[r2SCAN] UO2 (space group Fm-3m): elastic shear modulus = 87 GPa, Young's modulus of elasticity = 227 GPa [experiment: shear modulus 87 GPa (ceramic, 298 K), Young's modulus 230 GPa (ceramic, 298 K, theoretically dense)]